Calculated properties

* Ge3Sb4 (P63/m): PBE+D3(BJ) unit-cell volume 456.8 Å³, number of formula units Z 2, volume per atom 32.63 Å³
* ScSe₂S (Cmcm): r²SCAN+rVV10 unit-cell volume (16 atoms) 321.0 Å³
* Y₅LaC₃Se₃ (Cm): HSE unit-cell volume (Z = 2) 500.0 Å³
* ScRbGeCl₆ (P312): GAM unit-cell volume (Z = 1) 287.6 Å³
* Ca₂AsVO₆ (I4/m): PET-OMat-S (machine-learned potential) unit-cell volume 223.9 Å³, number of atoms in the cell 20
* CaAuC2 (Amm2): vdW-DF3-opt1 unit-cell volume (Z = 2) 116.9 Å³, volume per atom 14.61 Å³
* Ga₇BiAg₁₆B₈S₃₂ (I4̄): HSE unit-cell volume (128 atoms) 2467 Å³, volume per atom 19.27 Å³
* Sr3Pd7Pt2 (R-3m): r²SCAN unit-cell volume (hexagonal axes, 36 atoms) 698.4 Å³